DFT results

Li2CaPbO4 (space group I-42m) by GGA-PBEsol -> lowest optical-branch frequency at the BZ center (negative for an imaginary mode) 176.2 cm-1, mean clamped-ion dielectric constant 4.659, n_∞ (orientational average) 2.158
WMoIrPt (space group Pmm2) by r²SCAN -> lowest optical-branch frequency at the BZ center (negative for an imaginary mode) 106.0 cm-1
titanium (space group P6/mmm), (0001) plane strained biaxially by -1% by GFN1-xTB (tight binding) -> lowest optical-branch frequency at the BZ center (negative for an imaginary mode) -56.45 cm-1
RuO2 (space group P42/mnm) by GGA-PBEsol -> lowest optical-branch frequency at the BZ center (negative for an imaginary mode) 179.8 cm-1
Zr2N2ClBr (space group R3m) by PET-OMat-S+D3(BJ) (machine-learned potential) -> lowest optical-branch frequency at the BZ center (negative for an imaginary mode) 94.77 cm-1
TiAgAl2 (space group P-6m2) by GGA-PBEsol -> lowest optical-branch frequency at the BZ center (negative for an imaginary mode) 93.46 cm-1, phonon-limited basal-plane resistivity at 300 K 17.54 μΩ cm, c-axis resistivity due to electron-phonon scattering at 300 K 66.97 μΩ cm, mean free path of electrons at 300 K 8.289 nm
MgZn2S3 (space group I-4m2) by GGA-PBEsol -> lowest optical-branch frequency at the BZ center (negative for an imaginary mode) 84.67 cm-1, directionally averaged lattice thermal conductivity κ_L at 300 K 15.91 W/(m K), lattice thermal conductivity κ_⊥ (normal to c) at 300 K 17.66 W/(m K), mean κ_lat of the monoisotopic crystal at T = 300 K 16.52 W/(m K)
CuAl3 (space group Pm-3m) by GGA-PBE -> lowest optical-branch frequency at the BZ center (negative for an imaginary mode) 137.2 cm-1
nickeline (NiAs) (space group P63/mmc), +0.75% uniaxial strain along [0001] by CHGNet 0.3.0 (machine-learned potential) -> lowest optical-branch frequency at the BZ center (negative for an imaginary mode) 51.42 cm-1
lime (calcia), -1.6% uniaxial strain parallel to [111] by GGA-PBEsol -> lowest optical-branch frequency at the BZ center (negative for an imaginary mode) 280.1 cm-1
HfSnO4 (space group Cmmm), -1.5% strain along the [010] axis, no transverse cell relaxation by DFT-LDA -> lowest optical-branch frequency at the BZ center (negative for an imaginary mode) 73.04 cm-1
cubic potassium tantalum oxide, at 4 GPa by GGA-PBEsol (remark: doubtful) -> lowest optical-branch frequency at the BZ center (negative for an imaginary mode) 110.9 cm-1